| Crystal | Symmetry | Theory | Remark | Result |
|---|---|---|---|---|
| KAuF4 | #140 | r2SCAN meta-GGA | - | magnetic moment 0.00 μB per atom |
| orthorhombic Ca2Si | - | PET-OMAD-S (machine-learned potential) | without LO-TO splitting | highest optical phonon frequency at Γ 263 1/cm |